First-principles data

Task: estimate the SevenNet-0 (machine-learned potential) result for HfZr2 (space group P6/mmm).
Answer: volume of the conventional unit cell 68.47 Å³ and number of atoms in the cell 3

Q: What does r²SCAN give for wurtzite BeO?
A: The volume of the conventional unit cell (Z = 2) is 27.39 Å³.